* C (space group Fd-3m), interstitial H: DFT-HSE06 emission bandwidth at 300 K for electron capture by a center of charge +1 1.12 eV
* monoclinic lithium hexatitanate (space group C2/m), Al_Ti defect, 4i site at (0.23, 0, 0.77): r²SCAN with HSE06 band edges (remark: further charges may be stable) emission bandwidth at 300 K for electron capture by a center of charge 0 0.77 eV